Calculated properties

| Crystal | Space group | Method | Result |
|---|---|---|---|
| NiAs-type TiS | - | PET-OMAD-S (machine-learned potential) | conventional cell volume 57.01 Å³; number of atoms in the cell 4 |
| Ba3ZrTi2O9 | Pmm2 | PET-MAD-S 1.6 (machine-learned potential) | volume of the unit cell (Z = 1) 204.9 Å³; volume per atom 13.66 Å³ |
| CsMn2F6 | Imma | r²SCAN+U | unit cell volume 596.5 Å³; number of formula units Z 4 |
| Hf4OsCu3 | P4/mmm | DFT (PBE) | unit-cell volume 137.4 Å³; number of atoms in the cell 8 |
| Na3Pb2TcO6 | C2/m | r2SCAN meta-GGA | unit cell volume 338.4 Å³; number of atoms in the cell 24; volume per atom 14.10 Å³ |
| ordered LiInSe0.5S1.5 | C2 | DFT (PBEsol) | unit-cell volume 371.2 Å³; number of atoms in the cell 16 |
| MnNi3 | R-3m | r2SCAN meta-GGA | conventional cell volume (hexagonal axes) 133.9 Å³; number of formula units Z 3; volume per atom 11.16 Å³ |
| Hf2Se3 | Fddd | r2SCAN meta-GGA | unit cell volume (Z = 16) 1798 Å³ |
| stibnite (Sb2S3) | - | HSE06+D3 | cell volume 492.6 Å³; number of formula units Z 4; volume per atom 24.63 Å³ |
| Ta4CdC3 | P63/mmc | PET-OMAD-S (machine-learned potential) | unit cell volume 209.5 Å³; number of atoms in the cell 16 |
| LaIrZn | P-62m | SevenNet-0 (machine-learned potential) | volume of the unit cell (Z = 3) 190.1 Å³; volume per atom 21.12 Å³ |
| ordered In0.8Al0.2P0.8Sb0.2 | I-4 | PBEsol+D3 | cell volume 514.7 Å³; number of atoms in the cell 20 |